1. Fe2GeO4 in #227: r2SCAN meta-GGA energy of formation -1.55 eV per atom
2. Tl2MgSe4 in #82: r2SCAN+rVV10 density 6.15 g/cm³, energy above competing phases 78 meV/atom, cohesive energy 3.04 eV/atom
3. hexagonal VB2: DFT (PBEsol) density of states within about 0.2 eV of the Fermi level 0.391 states/eV per atom, mean Fermi velocity 5.034 10⁵ m/s, Drude plasma energy (mean over directions) 6.206 eV, Drude plasma energy (in the basal plane) 5.913 eV, Drude plasma energy (along c) 6.753 eV, resistivity times mean free path, ρλ (mean over directions) 7.029 10⁻¹⁶ Ω m²
4. RuAl in #221, lattice parameters set to RuSi values: DFT (PBEsol) electron-phonon coupling constant λ 0.337, electrons' mean free path at 300 K 10.61 nm
5. Ga5Cr3O12 in #199: r2SCAN+U, averaged at 300 K mean hole mass 15.62 mₑ
6. HfWN2 in #187: r2SCAN meta-GGA bulk modulus 315 GPa
7. Ba3Ni4P4H2 in #139: r2SCAN meta-GGA root-mean-square Fermi velocity 3.43 10⁵ m/s, ratio of the middle to the lowest plasma frequency 3.0
8. NaAlP2S6 in #43: r2SCAN, of the electrons alone refractive index 2.060, birefringence 0.310